Computed values

KAgH2F4 [I422] was studied in mBJ (remark: doubtful), where its reciprocal of the direction-averaged inverse hole effective mass equals 7.779 m₀.
Within GGA-PBEsol, CdAuKS$_2$ [P2/c] (+1% uniaxial strain along [100], other dimensions held) is found to have a reciprocal of the direction-averaged inverse hole effective mass of 0.903 m₀, a strain energy E$_s$ of 0.149 meV/atom and an applied uniaxial stress (σ > 0 for tension) of 0.354 GPa.